Computed values

LDA run on trigonal RbCdTlCl₆ [P312, trigonal] (remark: doubtful: it relaxed to a cell whose proportions differ from the given one's by over 8%) finished: unit cell volume (Z = 1) = 265.7 Å³